DFT results

Q: What does r²SCAN+rVV10 give for SrThF6 (space group I41/a)?
A: The unit cell volume (Z = 4) is 506.2 Å³.

Task: estimate the r2SCAN result for Li2NiCoO4 (space group P-1).
Answer: cell volume (Z = 2) 128.8 Å³

Q: What does rigid-ion Morse (force field) give for rhombohedral BaTiO3 (remark: doubtful)?
A: The cell volume (hexagonal axes, Z = 3) is 192.4 Å³.

Task: estimate the r2SCAN result for SrPt2ZnGa (space group I-4m2).
Answer: cell volume V 199.0 Å³, number of formula units Z 2 and volume per atom 19.90 Å³

Task: estimate the r²SCAN+rVV10 result for SrBiO2I (space group Pnma).
Answer: unit cell volume (Z = 4) 454.4 Å³

Task: estimate the LAK result for Ba3Sc2O5F2 (space group I4/mmm).
Answer: cell volume 391.8 Å³ and number of formula units Z 2

Task: estimate the r2SCAN result for Hf4CN2 (space group I-4m2).
Answer: conventional cell volume (14 atoms) 188.5 Å³ and volume per atom 13.46 Å³

Task: estimate the r²SCAN+D3(BJ) result for Y2S2Te (space group Immm).
Answer: unit cell volume 297.9 Å³ and number of formula units Z 2

Task: estimate the PBEsol result for KV2S2O (space group P4/mmm).
Answer: cell volume 103.0 Å³ and number of atoms in the cell 6

Q: What does PET-OMat-S (machine-learned potential) give for La2FeO4 (space group I4/mmm)?
A: The unit cell volume is 195.0 Å³ and the number of atoms in the cell is 14.

Q: What does B3PW91 give for RbMgInBr6 (space group P312)?
A: The unit cell volume is 334.1 Å³ and the number of formula units Z is 1.

Q: What does r2SCAN give for Ca3YbN (space group R3m)?
A: The unit cell volume (hexagonal axes, Z = 3) is 443.7 Å³.

Q: What does PBE give for rocksalt InTe?
A: The conventional cell volume (8 atoms) is 248.5 Å³.

Q: What does vdW-DF-C09 give for AuAgSn (space group P4/nmm)?
A: The unit cell volume is 121.2 Å³ and the number of formula units Z is 2.

Task: estimate the r2SCAN result for ε-Hf3N2.
Answer: volume of the conventional unit cell (hexagonal axes) 207.4 Å³, number of atoms in the cell 15 and volume per atom 13.83 Å³

Q: What does PET-OMAD-S+D3(BJ) (machine-learned potential) give for tetragonal LaVO4 (space group I41/amd)?
A: The cell volume is 360.2 Å³, the number of atoms in the cell is 24 and the volume per atom is 15.01 Å³.